At the HSE06 level, tetragonal Ca2HfSe4 (space group No. 139) shows a cell volume V of 389.8 Å³, a number of formula units Z of 2 and a volume per atom of 27.84 Å³. At the HSE06 level, monoclinic Sr2AuIn3 (space group No. 8) shows a unit cell volume of 340.4 Å³, a number of atoms in the cell of 12 and a volume per atom of 28.37 Å³.